Computed values

DFT-PBEsol gives SiPb (space group P6₃/mmc, #194) a volume of the unit cell of 97.09 Å³ and a number of formula units Z of 2. DFT-PBEsol predicts that orthorhombic PdSn has a volume of the unit cell (Z = 4) of 151.8 Å³. DFT-r2SCAN predicts that SnGe14Si (space group P3m1) has a volume of the unit cell of 373.9 Å³ and a number of formula units Z of 1. PBE+D3(BJ) gives AuBiBr₄ (space group Cmmm, #65) a volume of the unit cell of 393.3 Å³ and a number of formula units Z of 2.